formula	space group	system	theory	remark	mean electron effective mass [m_e]	experimental value
rhombohedral InGaZnO4 (IGZO)	R3m	-	r2SCAN	-	0.22	InGaZnO4 (amorphous): electron mass = 0.34 m_e
tetragonal CoMg30YO32	P4/mmm	-	r2SCAN+U	-	0.37	-
monoclinic Sr6AsP2Cl3	C2/m	-	r2SCAN+rVV10	-	0.46	-
monoclinic VAg2F6	P2_1/c	-	r2SCAN+U	-	19.00	-
tetragonal Li2TiSiO5 (lithium titanium silicate)	P4/nmm	-	r2SCAN+rVV10	-	2.94	-
triclinic B5P2AsBiSb	P1	-	r2SCAN	doubtful	0.29	-
orthorhombic NbS8P2	Cmce	-	r2SCAN+rVV10	-	3.10	-
RbFeCrF6	C2	-	r2SCAN+U	-	19.00	-
monoclinic BeMgO2	Cm	-	MS0	-	0.44	-
tetragonal InSb4F13	I-4	-	r2SCAN	-	1.40	-
monoclinic Ga2SrP2	P2_1/c	-	r2SCAN	-	0.49	-
monoclinic In3Hg2CdSb3Te3	Cm	-	HSE06	-	0.03	-
trigonal TlHgCsCl6	P312	under uniaxial strain of +1% in the [11-20] direction	AM05	-	0.89	-
Rb2Zn3SiP4	C222	-	r2SCAN	-	0.29	-
cubic VInF3	Pm-3m	-	r2SCAN+U	-	0.43	-
triclinic C15H14BrNO2	P-1	-	r2SCAN+rVV10	-	2.00	-
rhombohedral Pb4SSeTe2	R-3m	-	r2SCAN	-	0.15	-
rhombohedral NbCuO3	R-3	-	r2SCAN	-	2.50	-
monoclinic C7H8N2S	P2_1/c	-	r2SCAN+rVV10	-	4.80	-
orthorhombic AlMgCsF6	Imma	-	r2SCAN	-	0.49	-
orthorhombic Al4InP5	Imm2	-	AK13	-	0.47	-
monoclinic Cu4Y4K2S9	C2/m	-	r2SCAN	-	0.73	-
tetragonal MnNaRb2F6	I4/mmm	-	r2SCAN+U	-	5.40	-
MgV3O7	Pnma	-	r2SCAN+U	-	22.00	-
monoclinic AgYSSe	P2_1	-	LAK	-	0.58	-
C4H10BaN8O6	P-1	-	r2SCAN+rVV10	-	47.00	-
hexagonal Mn2CsFrBr6	P-6m2	-	r2SCAN	not the ground state	1.49	-
hexagonal MgK6O4	P6_3mc	-	r2SCAN	-	0.60	-
Tl3Np3ZrS8	R-3m	-	r2SCAN+rVV10	-	0.53	-
triclinic VAl2MgO6	P1	-	r2SCAN+U	-	7.20	-
hexagonal NdB3F12	P6_3/m	-	r2SCAN	-	4.40	-
SnHgS2	P-3m1	-	r2SCAN	-	0.33	-